Simulation summary

Compound & Symmetry & Theory & Remark & Result \\
\hline
monoclinic KO3Cl & - & PBEsol & - & unit cell volume 173.9 Å³; number of atoms in the cell 10 \\
rhombohedral Co3 O6 Te1 & R3 & PET-OMat-S (machine-learned potential) & not the ground state & unit cell volume (hexagonal axes, 30 atoms) 333.1 Å³; volume per atom 11.10 Å³ \\
orthorhombic Ho2 In1 Te1 & Cmcm & r2SCAN+rVV10 & - & unit cell volume (16 atoms) 440.5 Å³ \\
hexagonal Al3 Mn1 Ru2 Ti3 & P-62m & r2SCAN & - & conventional cell volume (Z = 1) 131.0 Å³ \\
orthorhombic Al1 B7 P8 & Pmm2 & PBE+D3(BJ) & - & unit cell volume (16 atoms) 256.0 Å³ \\
hexagonal B1 La1 Pd4 & P6/mmm & r2SCAN & - & cell volume V 198.6 Å³; number of formula units Z 2 \\
cubic B1 Rh3 Zr1 & Pm-3m & r2SCAN & - & unit cell volume (Z = 1) 69.45 Å³ \\
Ba2Ca2P2O & I4/mmm & r2SCAN & - & unit-cell volume (14 atoms) 361.6 Å³ \\
ScCu4Sn & F-43m & SevenNet-0 (machine-learned potential) & - & volume of the conventional unit cell (Z = 4) 359.1 Å³ \\
tetragonal Hg2 Te3 Zn1 & I-4m2 & PET-MAD-S 1.6 (machine-learned potential) & - & cell volume V 396.3 Å³; number of formula units Z 2; volume per atom 33.02 Å³ \\
hexagonal Ge1 S1 & P-6m2 & revTPSS & - & unit cell volume (Z = 1) 36.45 Å³; volume per atom 18.22 Å³ \\
EuF2 & Fm-3m & PBE & - & unit cell volume 203.0 Å³; number of formula units Z 4 \\
A15 Nb3Pt & Pm-3n & HSE03 & - & unit cell volume 137.1 Å³; number of formula units Z 2; volume per atom 17.13 Å³ \\
NbS2Cl2 & C2/m & PBEsol & - & unit cell volume 457.2 Å³; number of formula units Z 4 \\
monoclinic Eu1 Ge1 K2 Se5 & P2_1/c & vdW-DF2 & it relaxed far from the starting structure & volume of the conventional unit cell 1145 Å³; number of atoms in the cell 36 \\
HfPt2S2Se4 & Cm & rev-vdW-DF2 & - & volume of the conventional unit cell (18 atoms) 390.3 Å³; volume per atom 21.68 Å³ \\
tetragonal Ag1 La2 & I4/mmm & r2SCAN+D4 & - & cell volume (Z = 2) 179.9 Å³; volume per atom 29.99 Å³ \\
monoclinic C3 N1 Si2 Ti8 & Cm & PET-OMat-S (machine-learned potential) & - & unit-cell volume (Z = 2) 353.6 Å³ \\
monoclinic K2 Mn9 O19 & C2/m & PBE+U & - & unit cell volume 713.4 Å³; number of atoms in the cell 60 \\
triclinic B2 F2 O7 P2 & P1 & r2SCAN & - & volume of the unit cell (13 atoms) 144.3 Å³ \\
TbFe2Al10 & Cmcm & r2SCAN & - & volume of the conventional unit cell (Z = 4) 798.7 Å³ \\
hexagonal C2 Ga1 Pb1 Sc4 & P-6m2 & r2SCAN & - & cell volume V (8 atoms) 143.9 Å³ \\
Sr6CdZr(BO3)6 & R-3 & r2SCAN & - & cell volume (hexagonal axes, 96 atoms) 1211 Å³ \\
cubic double perovskite Ba2YbTaO6 & - & revPBE+D3 & - & cell volume 598.4 Å³; number of atoms in the cell 40; volume per atom 14.96 Å³ \\
rhombohedral Cd1 Pb1 S1 Te1 & R3m & SCAN & - & unit-cell volume (hexagonal axes) 825.7 Å³; number of atoms in the cell 24 \\
orthorhombic Co1 Hf1 Si4 & Amm2 & PET-OMat-S (machine-learned potential) & - & unit cell volume (Z = 2) 170.2 Å³ \\
orthorhombic Hg1 Si4 & Fmmm & PBEsol & - & volume of the unit cell 373.6 Å³; number of formula units Z 4 \\
AgCuIn2S4 & I-4 & PBEsol & - & unit cell volume (16 atoms) 355.8 Å³ \\
Mg6Cd3In & P21/m & r2SCAN & - & volume of the conventional unit cell (Z = 2) 431.0 Å³ \\
tetragonal Ge2 In4 La2 Rh1 & I4/mmm & r2SCAN+D3(BJ)+SOC & - & unit-cell volume 430.8 Å³; number of formula units Z 2; volume per atom 23.94 Å³ \\
tetragonal Au1 Zr4 & I4/mmm & HSE06 & - & cell volume V (Z = 2) 219.3 Å³ \\
4H-GaAs & - & LDA & - & unit cell volume 175.8 Å³; number of atoms in the cell 8 \\